Simulation summary

## ZnP2S6 (C2/c)
r2SCAN results
electron effective mass for density of states calculations: 1.5 mₑ
effective density of states for electrons at T = 300 K: 4.8e+19 cm⁻³
splitting between the lowest and second-lowest conduction bands: 0.19 eV
effective mass (holes): 1.2 mₑ
density of states effective mass of holes: 2.4 mₑ
valence-band effective DOS at 300 K: 9.3e+19 cm⁻³

## BaRhF5 (C2/c)
r2SCAN results
electron effective mass for density of states calculations: 7.0 mₑ
effective density of states for electrons at T = 300 K: 4.6e+20 cm⁻³
splitting between the lowest and second-lowest conduction bands: 1.50 eV
effective mass (holes): 11 mₑ
density of states effective mass of holes: 15 mₑ
valence-band effective DOS at 300 K: 1.5e+21 cm⁻³

## KZnScS3 (Cmcm)
r2SCAN results
electron effective mass for density of states calculations: 2.0 mₑ
effective density of states for electrons at T = 300 K: 7.3e+19 cm⁻³
splitting between the lowest and second-lowest conduction bands: 0.07 eV
effective mass (holes): 0.76 mₑ
density of states effective mass of holes: 1.3 mₑ
valence-band effective DOS at 300 K: 3.8e+19 cm⁻³

## C5H8LiNO4 (P212121)
r2SCAN+rVV10 results
electron effective mass for density of states calculations: 9.5 mₑ
effective density of states for electrons at T = 300 K: 7.4e+20 cm⁻³
splitting between the lowest and second-lowest conduction bands: 0.00 eV
effective mass (holes): 4.9 mₑ
density of states effective mass of holes: 5.1 mₑ
valence-band effective DOS at 300 K: 2.9e+20 cm⁻³

## chalcopyrite BeSiN2
r2SCAN results
electron effective mass for density of states calculations: 0.39 mₑ
effective density of states for electrons at T = 300 K: 6.1e+18 cm⁻³
splitting between the lowest and second-lowest conduction bands: 0.00 eV
effective mass (holes): 1.1 mₑ
density of states effective mass of holes: 4.7 mₑ
valence-band effective DOS at 300 K: 2.5e+20 cm⁻³

## La4Co3CrO12 (P-1)
r2SCAN+U results
electron effective mass for density of states calculations: 1.1 mₑ
effective density of states for electrons at T = 300 K: 3e+19 cm⁻³
gap to the next-higher conduction band in the same spin channel: 0.08 eV
energy separation to the opposite-spin conduction band minimum: 0.05 eV
effective mass (holes): 4.3 mₑ
density of states effective mass of holes: 3.5 mₑ

## BaAu2SiTe4 (I222)
r2SCAN+rVV10 results
electron effective mass for density of states calculations: 0.35 mₑ
effective density of states for electrons at T = 300 K: 5.2e+18 cm⁻³
splitting between the lowest and second-lowest conduction bands: 1.60 eV
effective mass (holes): 0.37 mₑ
density of states effective mass of holes: 0.60 mₑ
valence-band effective DOS at 300 K: 1.2e+19 cm⁻³

## BaSrS2 (R3m)
r2SCAN+rVV10 results
electron effective mass for density of states calculations: 1.4 mₑ
effective density of states for electrons at T = 300 K: 4.1e+19 cm⁻³
splitting between the lowest and second-lowest conduction bands: 2.05 eV
effective mass (holes): 0.65 mₑ
density of states effective mass of holes: 0.77 mₑ
valence-band effective DOS at 300 K: 1.7e+19 cm⁻³

## BaMg2MnH8 (P-3m1)
r2SCAN results
electron effective mass for density of states calculations: 5.1 mₑ
effective density of states for electrons at T = 300 K: 2.9e+20 cm⁻³
gap to the next-higher conduction band in the same spin channel: 0.49 eV
effective mass (holes): 8.4 mₑ
density of states effective mass of holes: 11 mₑ
valence-band effective DOS at 300 K: 8.8e+20 cm⁻³

## Na5V3F14 (Cccm)
r2SCAN+U results
electron effective mass for density of states calculations: 23 mₑ
effective density of states for electrons at T = 300 K: 2.8e+21 cm⁻³
gap to the next-higher conduction band in the same spin channel: 0.00 eV
density of states effective mass of holes: 24 mₑ
valence-band effective DOS at 300 K: 3e+21 cm⁻³
energy offset ΔE to the next same-spin valence band: 0.00 eV

## K4MgBr6 (R-3c)
r2SCAN+rVV10 results
electron effective mass for density of states calculations: 0.36 mₑ
effective density of states for electrons at T = 300 K: 5.4e+18 cm⁻³
splitting between the lowest and second-lowest conduction bands: 1.39 eV
effective mass (holes): 9.9 mₑ
density of states effective mass of holes: 17 mₑ
valence-band effective DOS at 300 K: 1.7e+21 cm⁻³

## C5H5ClN2 (P21/c)
r2SCAN+rVV10 results
electron effective mass for density of states calculations: 13 mₑ
effective density of states for electrons at T = 300 K: 1.1e+21 cm⁻³
splitting between the lowest and second-lowest conduction bands: 0.00 eV
effective mass (holes): 4.3 mₑ
density of states effective mass of holes: 3.7 mₑ
valence-band effective DOS at 300 K: 1.8e+20 cm⁻³

## LiZrCoSn (F-43m)
r2SCAN results
electron effective mass for density of states calculations: 6.7 mₑ
effective density of states for electrons at T = 300 K: 4.4e+20 cm⁻³
splitting between the lowest and second-lowest conduction bands: 0.88 eV
effective mass (holes): 1.3 mₑ
density of states effective mass of holes: 5.1 mₑ
valence-band effective DOS at 300 K: 2.9e+20 cm⁻³

## Ba2Sr2Bi2Se (I4/mmm)
r2SCAN+rVV10 results
electron effective mass for density of states calculations: 0.36 mₑ
effective density of states for electrons at T = 300 K: 5.4e+18 cm⁻³
splitting between the lowest and second-lowest conduction bands: 0.33 eV
effective mass (holes): 0.53 mₑ
density of states effective mass of holes: 1.4 mₑ
valence-band effective DOS at 300 K: 4.2e+19 cm⁻³

## Rb2W3O9(TeO3) (P31c)
r2SCAN results
electron effective mass for density of states calculations: 12 mₑ
effective density of states for electrons at T = 300 K: 1.1e+21 cm⁻³
splitting between the lowest and second-lowest conduction bands: 0.00 eV
effective mass (holes): 8.1 mₑ
density of states effective mass of holes: 11 mₑ
valence-band effective DOS at 300 K: 8.6e+20 cm⁻³

## Ag2CuAlO4 (P2/m)
r2SCAN results
electron effective mass for density of states calculations: 1.4 mₑ
effective density of states for electrons at T = 300 K: 4.1e+19 cm⁻³
gap to the next-higher conduction band in the same spin channel: 0.67 eV
effective mass (holes): 1.4 mₑ
density of states effective mass of holes: 2.5 mₑ
valence-band effective DOS at 300 K: 9.8e+19 cm⁻³

## Ba2MgSbAs (Cmc21)
r2SCAN+rVV10 results
electron effective mass for density of states calculations: 0.47 mₑ
effective density of states for electrons at T = 300 K: 8.2e+18 cm⁻³
splitting between the lowest and second-lowest conduction bands: 0.86 eV
effective mass (holes): 0.67 mₑ
density of states effective mass of holes: 0.67 mₑ
valence-band effective DOS at 300 K: 1.4e+19 cm⁻³

## AgPd2O3 (P-3m1)
r2SCAN results
electron effective mass for density of states calculations: 1.9 mₑ
effective density of states for electrons at T = 300 K: 6.4e+19 cm⁻³
splitting between the lowest and second-lowest conduction bands: 0.54 eV
effective mass (holes): 1.6 mₑ
density of states effective mass of holes: 4.5 mₑ
valence-band effective DOS at 300 K: 2.4e+20 cm⁻³

## TlAg2RuCl8 (P2/m)
r2SCAN+rVV10 results
electron effective mass for density of states calculations: 12 mₑ
effective density of states for electrons at T = 300 K: 1e+21 cm⁻³
gap to the next-higher conduction band in the same spin channel: 0.13 eV
effective mass (holes): 1.5 mₑ
density of states effective mass of holes: 2.3 mₑ
valence-band effective DOS at 300 K: 9e+19 cm⁻³

## CeB12H12 (P31c)
r2SCAN results
electron effective mass for density of states calculations: 5.3 mₑ
effective density of states for electrons at T = 300 K: 3.1e+20 cm⁻³
gap to the next-higher conduction band in the same spin channel: 0.00 eV
energy separation to the opposite-spin conduction band minimum: 0.23 eV
effective mass (holes): 26 mₑ
density of states effective mass of holes: 13 mₑ

## La2TiVS6 (P21/c)
r2SCAN results
electron effective mass for density of states calculations: 3.0 mₑ
effective density of states for electrons at T = 300 K: 1.3e+20 cm⁻³
gap to the next-higher conduction band in the same spin channel: 0.01 eV
effective mass (holes): 3.4 mₑ
density of states effective mass of holes: 4.4 mₑ
valence-band effective DOS at 300 K: 2.4e+20 cm⁻³

## Ba2AuAs (R3m)
r2SCAN+rVV10 results
electron effective mass for density of states calculations: 0.91 mₑ
effective density of states for electrons at T = 300 K: 2.2e+19 cm⁻³
splitting between the lowest and second-lowest conduction bands: 1.21 eV
effective mass (holes): 5.2 mₑ
density of states effective mass of holes: 17 mₑ
valence-band effective DOS at 300 K: 1.8e+21 cm⁻³

## C6Br2F4 (P21/c)
r2SCAN+rVV10 results
electron effective mass for density of states calculations: 0.71 mₑ
effective density of states for electrons at T = 300 K: 1.5e+19 cm⁻³
splitting between the lowest and second-lowest conduction bands: 0.02 eV
effective mass (holes): 4.2 mₑ
density of states effective mass of holes: 7.4 mₑ
valence-band effective DOS at 300 K: 5.1e+20 cm⁻³

## Li2Cu2NpS4 (C2/m)
r2SCAN results
electron effective mass for density of states calculations: 2.8 mₑ
effective density of states for electrons at T = 300 K: 1.2e+20 cm⁻³
gap to the next-higher conduction band in the same spin channel: 0.07 eV
effective mass (holes): 1.3 mₑ
density of states effective mass of holes: 2.4 mₑ
valence-band effective DOS at 300 K: 9.3e+19 cm⁻³